Computed values

Zr4NbTe4 (I4/m) | r2SCAN | theoretical density: 7.18 g/cc | energy above the lowest-energy combination of other phases: -2 meV/atom | cohesive energy E_c: 5.18 eV per atom | electronic density of states at the Fermi level N(E_F): 0.46 per eV per atom
inverse spinel Ga2MgO4 (P4_122), V_Mg center, in the growth environment that most promotes this defect | r2SCAN with HSE06 band edges | formation energy E_f of the defect with charge +2 for a Fermi level at the top of the valence band: 2.96 eV | formation energy E_f of the defect with charge -1 for a Fermi level at the top of the valence band: 5.50 eV | formation energy E_f of the defect with charge -2 for a Fermi level at the top of the valence band: 7.84 eV
SnRhAgS3 (Cmcm) | r2SCAN | CIE L*: 68 | CIELAB a*: 1 | CIE b*: 3 | C* (CIELAB color): 3
Ta3GdO9 (C2/m), T = 300 K | r2SCAN | phonon frequency at 50% of cumulative κ_lat (grain size 100 nm): 78 cm⁻¹ | phonon frequency at 90% of cumulative κ_lat (grain size 100 nm): 338 cm⁻¹
LaRhIn5 (P4/mmm) | r2SCAN | interband contribution to ε_2 at 3 eV: 12 | interband contribution to ε_2 at 5 eV: 6.8
HfNaCsO3 (Cmcm), T = 300 K | r2SCAN | median phonon mean free path for heat conduction: 22 nm | thermal-conductivity-weighted median phonon group velocity: 2.1 km/s | median lifetime of the phonons responsible for heat conduction: 12 ps
NbBi4O8Br (Pbcn), V_O center, 8d: 0.09, 0.43, 0.81 | r2SCAN with HSE06 band edges (remark: further charges may be stable; By its imaginary polar vibration the perfect crystal would distort at 0 K, and these numbers are for the undistorted form) | (2+/+) double donor level above the valence band: 2.77 eV | (2+/+) double donor level below the conduction band: 0.02 eV | (+/0) donor level above the valence band: 2.79 eV | (+/0) donor level below the conduction band: 0.00 eV
C7H6BFO2 (P-1) | r2SCAN+rVV10 | electron DOS mass m_de: 4.0 mₑ | electron effective density of states (Nc) at 300 K: 2e+20 cm^-3 | energy difference between the first and second conduction bands: 0.03 eV | effective mass of holes: 3.2 mₑ | density of states effective mass of holes: 3.8 mₑ | hole effective density of states (Nv) at 300 K: 1.8e+20 cm^-3
Se-As glass (31 at.% As, balance Se) | r2SCAN with HSE06's shift (remark: a learned potential made the glass; this method failed a lab check: Tauc gap, between like materials) | calculated optical band gap (Tauc): 1.555 eV
NaK2RbI4 (P2/m) | r2SCAN+rVV10 | Rb 4p electron count per atom (filled states): 6.0 | normalized first moment of the occupied Rb 4p projected density of states about the VBM: -9.27 eV | K 3p electron count per atom (filled states): 6.0 | normalized first moment of the occupied K 3p projected density of states about the VBM: -12.35 eV | I 5p electron count per atom (filled states): 5.7 | normalized first moment of the occupied I 5p projected density of states about the VBM: -0.62 eV
4H-SiC (P63mc), Sc on Si's site next to Si on C's site | HSE06 (remark: Sc_Si–Si_C(+4) may not be converged) | total magnetisation (charge state +4): 1 μ_B
SnCdRb2Se4 (I-42m) | r2SCAN+rVV10 | volume per atom: 30 A^3/atom
In2ZnAg9 (P4/mmm) | r2SCAN | interband contribution to ε_2 at 0.5 eV: 71 | interband contribution to ε_2 at 0.75 eV: 35 | interband contribution to ε_2 at 1 eV: 15 | interband contribution to ε_2 at 1.25 eV: 11 | interband contribution to ε_2 at 1.5 eV: 13 | interband contribution to ε_2 at 2 eV: 6.3
hexagonal Sr3GaN3(0001) on top of cubic CdF2(111) | r2SCAN+rVV10 with HSE06 band edges | valence-band offset (Sr3GaN3 minus CdF2): 3.29 eV | conduction-band offset (Sr3GaN3 minus CdF2): -0.512 eV
ScO(010) surface (Pmmn), terminated by a half layer of ScO over O | r2SCAN | outward relaxation of surface O atoms relative to the slab center: -0.05 Å | outward relaxation of surface Sc atoms relative to the slab center: -0.23 Å
Bi2AgSr2 (C2/m) | r2SCAN+rVV10 | shear modulus μ: 18.8 GPa | tensile modulus: 48.6 GPa | transverse contraction ratio: 0.29 | theoretical density: 7.28 g/cc | K: 38.4 GPa | A_U: 0.19